Sc3Pd2In3 (P-62m) by DFT-r2SCAN (remark: metallic, and in good metals electrons carry most of the heat) => bulk over shear modulus 2.19, longitudinal sound speed 4.59 km/s, transverse sound speed 2.45 km/s, mean sound speed 2.73 km/s, Debye temperature 298 K, minimum lattice thermal conductivity 0.71 W/(m K)
Ca2YW2O8(AsO4) (I41/a) by DFT-r2SCAN => static dielectric constant 13.4
Ag2ZnGeS2Se2 (Fmm2) by DFT-PBEsol (remark: without LO-TO splitting) => highest zone-center phonon 338 cm-1
SrMg2Ni2 (I4/mmm) by DFT-r2SCAN => states at the Fermi level per eV per atom of its element (Sr 4d) 0.31, states at the Fermi level per eV per atom of its element (Ni 3d) 0.53